tetragonal ordered Cd0.2Zn0.8Se [No. 119]; r2SCAN+SOC; undoped Seebeck coefficient (a, 900 K): -613 μV/K; undoped Seebeck coefficient (c, 900 K): -725 μV/K